V9TiRe2 (Cmmm) / DFT (LDA) (remark: doubtful: it includes the strain energy of another functional's geometry) / mixing energy relative to V3Re and V3Ti in the P4/mmm structure: -5.255 meV per atom